Calculated properties

formula & space group & functional & unit cell volume (Z = 2) [Å³] & volume per atom [Å³] \\
\hline
antimony trioxide & P-3c1, trigonal & r2SCAN+rVV10 & 220.3 & 22.03 \\